First-principles data

r2SCAN predicts that Y2CoAl4Ge2 [No. 139] has a Drude plasma energy of 3.0 eV, a root-mean-square Fermi velocity of 0.57 ×10⁶ m/s, an Allen–Dynes logarithmically averaged phonon energy of 20 meV, a λ-weighted rms phonon frequency √⟨ω²⟩ of 23 meV, an EPC constant λ × second moment of the phonon energy ⟨ω²⟩ of 84 meV² and an energy below which phonons contribute 50% of the EPC constant λ of 20 meV.

PBEsol with spin–orbit coupling predicts that Zr4Sb2AsP [No. 164] has a Drude plasma energy of 2.2 eV, a root-mean-square Fermi velocity of 0.37 ×10⁶ m/s, an Allen–Dynes logarithmically averaged phonon energy of 17 meV, a λ-weighted rms phonon frequency √⟨ω²⟩ of 22 meV, an EPC constant λ × second moment of the phonon energy ⟨ω²⟩ of 72 meV² and an energy below which phonons contribute 50% of the EPC constant λ of 20 meV.

r2SCAN predicts that WMo3 [No. 225] has a Drude plasma energy of 7.5 eV, a root-mean-square Fermi velocity of 0.83 ×10⁶ m/s, a N_↑(EF) + N_↓(EF) of 0.50 per eV per atom, a λ of 0.36, a transport e-ph coupling strength (λtr) of 0.34 and a median phonon energy weighted by α_tr²F(ω)/ω of 23 meV.

PBEsol with spin–orbit coupling predicts that TaW [No. 8] has a Drude plasma energy of 6.7 eV, a root-mean-square Fermi velocity of 0.67 ×10⁶ m/s, a N_↑(EF) + N_↓(EF) of 0.63 per eV per atom, a λ of 0.30, a transport e-ph coupling strength (λtr) of 0.28 and a median phonon energy weighted by α_tr²F(ω)/ω of 18 meV.

r2SCAN predicts that LaIn2Ge [No. 99] has a Drude plasma energy of 3.7 eV, a root-mean-square Fermi velocity of 0.68 ×10⁶ m/s, an Allen–Dynes logarithmically averaged phonon energy of 11 meV, a λ-weighted rms phonon frequency √⟨ω²⟩ of 13 meV, an EPC constant λ × second moment of the phonon energy ⟨ω²⟩ of 56 meV² and an energy below which phonons contribute 50% of the EPC constant λ of 12 meV.

r2SCAN gives WNiP [No. 189] a Drude plasma energy of 2.9 eV, a root-mean-square Fermi velocity of 0.21 ×10⁶ m/s, a N_↑(EF) + N_↓(EF) of 0.93 per eV per atom, a λ of 0.92, a transport e-ph coupling strength (λtr) of 0.87 and a median phonon energy weighted by α_tr²F(ω)/ω of 16 meV.

r2SCAN predicts that MgNb3S6 [No. 182] has a ħω_p,a of 2.8 eV and a plasma energy along the c axis of 1.5 eV.

r2SCAN predicts that Er3Cu4Si4 [Immm] has a Drude plasma energy of 3.2 eV, a root-mean-square Fermi velocity of 0.56 ×10⁶ m/s, a N_↑(EF) + N_↓(EF) of 0.21 per eV per atom, a λ of 0.18, a transport e-ph coupling strength (λtr) of 0.19 and a median phonon energy weighted by α_tr²F(ω)/ω of 16 meV.